First-principles data

Task: estimate the DFT (PBE) result for PtIn (No. 198).
Answer: unit cell volume (Z = 4) 148.0 Å³

Q: What does MACE-MPA-0 (machine-learned potential) give for TlSbGe2N4 (I-4)?
A: The volume of the unit cell is 239.4 Å³, the number of atoms in the cell is 16 and the volume per atom is 14.96 Å³.

Task: estimate the PBE+D3(BJ) result for W$_3$MoSe$_8$ (No. 187).
Answer: unit-cell volume (12 atoms) 238.0 Å³

Q: What does SevenNet-l3i5+D3(BJ) (machine-learned potential) give for BaZrO$_3$ (No. 140)?
A: The unit cell volume (20 atoms) is 302.6 Å³.

Task: estimate the hybrid DFT (HSE06) result for Sc$_3$Hf$_2$N$_4$ (No. 12).
Answer: volume of the conventional unit cell 231.4 Å³, number of formula units Z 2 and volume per atom 12.85 Å³

Task: estimate the DFT (r2SCAN) result for MnCu3Al6 (P3m1).
Answer: volume of the conventional unit cell (10 atoms) 146.9 Å³

Q: What does SevenNet-l3i5 (machine-learned potential) give for CaSrSn$_2$Se$_6$ (No. 225)?
A: The unit cell volume is 1177 Å³, the number of formula units Z is 4 and the volume per atom is 29.41 Å³.

Task: estimate the DFT-LDA result for MnCoNi$_2$ (No. 12) (remark: doubtful).
Answer: unit-cell volume 79.27 Å³ and number of atoms in the cell 8